According to HSE, the lanthanum yttrium aluminum oxide LaYAl2O6 in Pmn21 has a conventional cell volume of 210.6 Å³ and a number of atoms in the cell of 20.
According to r2SCAN+U, GdCrO3 in Pnma has a conventional cell volume of 223.8 Å³ and a number of formula units Z of 4.
At the r2SCAN+D3(BJ) level, the chromium chloride CrCl6 in P-31m shows a conventional cell volume (7 atoms) of 153.4 Å³.
According to optB86b-vdW, AlO3Sb in R-3 has a conventional cell volume (hexagonal axes, 30 atoms) of 424.2 Å³.
According to MACE-MPA-0 (machine-learned potential), ZrCrN2 in P4/mmm has a conventional cell volume (4 atoms) of 42.94 Å³.
At the LDA level, Cu2ZnSnS4 (CZTS) in Pmn21 shows a conventional cell volume of 303.5 Å³ and a number of formula units Z of 2.
According to r²SCAN, the manganese cobalt germanide Mn3Co4Ge in Cmmm has a conventional cell volume (Z = 2) of 185.4 Å³ and a volume per atom of 11.59 Å³.
According to HSE, Cd2GeN4Si in Pc has a conventional cell volume of 198.6 Å³ and a number of formula units Z of 2.
According to r2SCAN+rVV10, Laves phase Bi2Cs has a conventional cell volume of 909.4 Å³ and a number of atoms in the cell of 24.
At the r2SCAN+rVV10 level, the cesium lithium titanium selenide CsLiTiSe3 in Cmc21 shows a conventional cell volume of 627.8 Å³ and a number of formula units Z of 4.
According to SevenNet-l3i5+D3(BJ) (machine-learned potential), ordered SnS1.75Se0.25 in P3m1 has a conventional cell volume (12 atoms) of 280.4 Å³.
At the r²SCAN level, the yttrium scandium phosphide Y3ScP4 in R3m shows a conventional cell volume (hexagonal axes, Z = 3) of 570.0 Å³.